Computed values

With DFT (r2SCAN), we obtain for the (001) surface of Sr2Mg3Cu2 in C2/m (ending in Cu over Sr) a work function of 2.63 eV. Calculations on Cd1 Cu2 Se4 Si1 in Pmn2_1 (-1% uniaxial strain along [100]) with DFT (PBEsol) (remark: without LO-TO splitting) yield a highest zone-center phonon of 407 cm-1. Calculations on the (O_{i} + W_{Hf}) complex in monoclinic hafnia with hybrid DFT (HSE06) yield a binding energy (positive if they attract) (W_Hf(+2) + O_i(-2) → W_Hf–O_i(0)) of 1.25 eV and a binding energy (positive if they attract) (W_Hf(+1) + O_i(-2) → W_Hf–O_i(-1)) of 0.73 eV. Calculations on C1 Ge7 in Pmm2 with SevenNet-0 (machine-learned potential) (remark: doubtful: it relaxed to a cell whose proportions differ from the given one's by over 8%) yield a lowest optical phonon at the zone centre (negative if imaginary) of 45.78 cm⁻¹.